DFT results

Crystal  Space group  System  Theory  Remark  Result
Ag₂Cu₂TeO₆  C2/m  temp. 600 K  DFT-r2SCAN  -  frequency at 50% cumulative lattice thermal conductivity 76 cm-1; frequency at 90% cumulative lattice thermal conductivity 225 cm-1
monolayer SnS2 on Ni(111)  -  -  r2SCAN+rVV10 with HSE06 band edges  the sheet didn't stay whole; this method failed a lab check: a barrier's change between two contacts, against spectra  n-SBH 0.325 eV; p-SBH 2.138 eV
(001) Cu₂Al₂SeS₃ surface  C2  top layer Cu, then Se, from the bulk band edges  DFT-r2SCAN  -  surface ionization potential (IP) 5.29 eV
Co₃Ni  Pmm2  -  DFT-r2SCAN  -  principal EFG component Vzz at the Ni site 1.18 ×10²¹ V/m²; EFG asymmetry parameter η at the Ni site 0.35; absolute value of eQV_zz/h at the nickel nucleus 4.63 MHz; highest Ni NQR frequency 2.36 MHz